r2SCAN predicts that Y6GeAs2S3 [C2/m] has a mean Bader basin volume (Y) of 15.6 Å³, a mean Bader basin volume (Ge) of 33.0 Å³, a mean Bader basin volume (As) of 32.4 Å³ and a mean Bader basin volume (S) of 28.9 Å³.

r2SCAN gives ZrBe2C2 [P-3m1] a density of 4.70 g/cm³, an energy above competing phases of 70 meV/atom, a cohesive energy of 6.21 eV/atom and a states at Fermi level of 0.06 per eV per atom.

r2SCAN+rVV10 gives C9H11FN2O5 [P21] an energy above hull of 245 meV/atom, a cohesive energy of 4.78 eV/atom and a density of 1.70 g/cm³.

PBEsol gives caesium hexafluoroosmate(V) [R-3] (+3% uniaxial strain along [1-100]) a net moment of 0.38 μB per atom.

r2SCAN with HSE06 band edges gives Cu on the Sc site in 3R-copper scandium oxide (in the growth that favours it most) a formation energy with Fermi level at valence band top (charge -1) of 1.84 eV, a formation energy with Fermi level at valence band top (charge -2) of 3.90 eV and a formation energy with Fermi level at valence band top (charge -4) of 10.80 eV.

r2SCAN gives Pd3BiSb [C2/m] an energy of formation of -0.30 eV per atom.

r2SCAN predicts that Ba5In [C2/m] has an elastic constant (C44) of 8.3 GPa, an elastic constant (C55) of 6.4 GPa, an elastic constant (C66) of 8.7 GPa, an elastic constant (C15) of -1.0 GPa, an elastic constant (C25) of -1.5 GPa and an elastic constant (C35) of 2.0 GPa.

HSE06 predicts that ZrGeTeSe3 [Cmc21] has a calculated least direct gap of 1.00 eV, a calculated band gap with spin-orbit coupling of 0.86 eV and a calculated least direct gap with spin-orbit coupling of 0.96 eV.